First-principles data

| formula | symmetry | case | method | remark | result |
|---|---|---|---|---|---|
| AlInCu2Te4 | No. 121 | T = 300 K | r2SCAN+rVV10 | - | lattice thermal conductivity 8.9 W/(m K); isotopically pure lattice thermal conductivity 9.1 W/(m K); lattice thermal conductivity in 100 nm grains 3.6 W/(m K); lattice thermal diffusivity 6.4 mm²/s; isochoric heat capacity 1.39 MJ/(m³ K); heat capacity weighted anharmonic linewidth percent of frequency 1.2 |
| Al3Fe3Cr2 | No. 71 | - | r²SCAN | - | energy of formation -0.07 eV per atom |
| SiSn (6.25% Sn)/Si interface grown on Si0.9375Sn0.0625(001) | - | - | HSE06 + SOC | - | electron barrier from the first layer into the second -0.139 eV; hole barrier from the first layer into the second 0.0982 eV; calculated first layer's gap 0.959 eV; calculated second layer's gap 0.918 eV |
| In2NbTi3 | No. 123 | - | r²SCAN | - | mean interband ε2 from 800 to 2500 nm 36 |
| MnSiO3 | No. 148 | in the unit cell of MnGeO3 | GGA-PBEsol | - | lowest optical phonon at the zone centre (negative if imaginary) 129.2 cm⁻¹ |
| VAs | Cmcm | - | r²SCAN | - | Neel temperature 263 K; mean field temperature 362 K; Curie Weiss temperature -113 K; magnon bandwidth 276 meV; fastest magnon speed 57 km/s |
| BiTe | No. 164 | Y incorporated on the Bi sublattice (site 3 of 3), 1 out of 18 | rev-vdW-DF2 | doubtful | substitution energy -0.48 eV |
| CdNa2KH5 | No. 71 | - | r2SCAN+D4 | - | hole mass (harmonic mean over directions) 0.502 m_e |